Calculated properties

At the r2SCAN meta-GGA level, orthorhombic Eu$_{3}$Ag$_{2}$In$_{9}$ (space group No. 71) shows a Eu 5d electron count per atom (filled states) of 1.6, a Eu 5d-band center vs. E$_{F}$ (occupied states) of -2.82 eV, a Eu 4f electron count per atom (filled states) of 6.9, a Eu 4f-band center vs. E$_{F}$ (occupied states) of -0.41 eV, an Ag 4d electron count per atom (filled states) of 9.8 and an Ag 4d-band center vs. E$_{F}$ (occupied states) of -5.23 eV.

At the r2SCAN meta-GGA level, tetragonal Ag$_{12}$Zn$_{3}$Al (space group No. 123) shows an Ag 4d electron count per atom (filled states) of 9.9, an Ag 4d-band center vs. E$_{F}$ (occupied states) of -5.14 eV, a Zn 3d electron count per atom (filled states) of 10, a Zn 3d-band center vs. E$_{F}$ (occupied states) of -7.73 eV, an Al 3p electron count per atom (filled states) of 2.7 and an Al 3p-band center vs. E$_{F}$ (occupied states) of -3.51 eV.

At the r2SCAN meta-GGA level, Co2NbSn (space group Fm-3m) shows a Co 3d electron count per atom (filled states) of 7.9, a Co 3d-band center vs. E$_{F}$ (occupied states) of -2.97 eV, a Nb 4d electron count per atom (filled states) of 4.5, a Nb 4d-band center vs. E$_{F}$ (occupied states) of -3.41 eV, a Sn 5s electron count per atom (filled states) of 1.3 and a Sn 5s-band center vs. E$_{F}$ (occupied states) of -9.68 eV.

According to r2SCAN meta-GGA, trigonal ScPd$_{2}$Ga$_{2}$Sn (space group No. 164) has a Sc 3d electron count per atom (filled states) of 2.0, a Sc 3d-band center vs. E$_{F}$ (occupied states) of -2.34 eV, a Pd 4d electron count per atom (filled states) of 9.3, a Pd 4d-band center vs. E$_{F}$ (occupied states) of -3.55 eV, a Ga 4s electron count per atom (filled states) of 1.2 and a Ga 4s-band center vs. E$_{F}$ (occupied states) of -6.71 eV.

According to r2SCAN meta-GGA, orthorhombic K$_{2}$EuNb$_{5}$O$_{15}$ (space group No. 55) has a K 3p electron count per atom (filled states) of 6.0, a K 3p-band center vs. VBM (occupied states) of -11.66 eV, a Eu 5d electron count per atom (filled states) of 1.0, a Eu 5d-band center vs. VBM (occupied states) of -3.01 eV, a Eu 4f electron count per atom (filled states) of 6.3 and a Eu 4f-band center vs. VBM (occupied states) of -1.01 eV.

At the r²SCAN+U level, monoclinic CoSn$_{3}$(PO$_{4}$)$_{4}$ (space group No. 6) shows a Co 3d electron count per atom (filled states) of 7.1, a Co 3d-band center vs. VBM (occupied states) of -4.09 eV, a Sn 5s electron count per atom (filled states) of 1.1, a Sn 5s-band center vs. VBM (occupied states) of -6.32 eV, a Sn 5p electron count per atom (filled states) of 0.9 and a Sn 5p-band center vs. VBM (occupied states) of -7.01 eV.

According to r²SCAN+rVV10, C10H20I2N2O2Si2 (space group P21/c) has a N 2p electron count per atom (filled states) of 2.9, a N 2p-band center vs. VBM (occupied states) of -5.70 eV, a H 1s electron count per atom (filled states) of 0.6, a H 1s-band center vs. VBM (occupied states) of -4.90 eV, a Si 3p electron count per atom (filled states) of 1.5 and a Si 3p-band center vs. VBM (occupied states) of -3.72 eV.

At the r2SCAN meta-GGA level, tetragonal CePu$_{4}$Co$_{3}$ (space group No. 127) shows a Pu 5f electron count per atom (filled states) of 5.3, a Pu 5f-band center vs. E$_{F}$ (occupied states) of -1.19 eV, a Co 3d electron count per atom (filled states) of 7.8 and a Co 3d-band center vs. E$_{F}$ (occupied states) of -1.99 eV.

According to r2SCAN meta-GGA, monoclinic NaSnVO$_{5}$ (space group No. 15) has a Sn 5s electron count per atom (filled states) of 0.6, a Sn 5s-band center vs. VBM (occupied states) of -6.42 eV, a Sn 5p electron count per atom (filled states) of 0.8, a Sn 5p-band center vs. VBM (occupied states) of -3.93 eV, a V 3d electron count per atom (filled states) of 2.9 and a V 3d-band center vs. VBM (occupied states) of -3.45 eV.

At the r2SCAN meta-GGA level, hexagonal LaPdZn (space group No. 189) shows a La 5d electron count per atom (filled states) of 2.4, a La 5d-band center vs. E$_{F}$ (occupied states) of -2.22 eV, a La 4f electron count per atom (filled states) of 0.2, a La 4f-band center vs. E$_{F}$ (occupied states) of -1.98 eV, a Pd 4d electron count per atom (filled states) of 9.3 and a Pd 4d-band center vs. E$_{F}$ (occupied states) of -3.42 eV.

According to r2SCAN meta-GGA, hexagonal La$_{3}$AuIn$_{3}$Ge$_{2}$ (space group No. 189) has a Ge 4p electron count per atom (filled states) of 2.8 and a Ge 4p-band center vs. E$_{F}$ (occupied states) of -2.44 eV.

At the r²SCAN+U level, K3Zn2MnF9 (space group P4/mmm) shows a K 3p electron count per atom (filled states) of 6.0, a K 3p-band center vs. VBM (occupied states) of -12.64 eV, a Zn 3d electron count per atom (filled states) of 10, a Zn 3d-band center vs. VBM (occupied states) of -5.02 eV, a Mn 3d electron count per atom (filled states) of 5.2 and a Mn 3d-band center vs. VBM (occupied states) of -1.79 eV.